DFT results

## alpha-NaVO3 (C2/c)
r²SCAN+rVV10 results
ρ: 3.01 g cm⁻³
signed distance to the hull of all other phases (positive above): -57 meV/atom
E_coh per atom: 5.44 eV per atom
measured: density = 2.91 g/cm³ (α, monoclinic, single crystal, calculated from measured cell, X-ray density)

## Rb2Ni3S4 (Fmmm)
hybrid DFT (HSE06) results
theoretical min. direct gap: 2.60 eV

## tetragonal Ge2Si (No. 141)
DFT (PBEsol) results
elastic constant C33: 130.3 GPa
elastic constant C44: 66.56 GPa
Hill-averaged Poisson ratio: 0.212
Vickers hardness predicted by an empirical model: 8.285 GPa
longitudinal sound velocity vl (polycrystalline): 5.833 km/s
isotropic aggregate VS: 3.526 km/s

## NbReS4, sheet, biaxial in-plane strain ε = +1.2%
SevenNet-0 (machine-learned potential) results
lowest optical phonon frequency at Γ (imaginary shown as negative): 72.60 cm^-1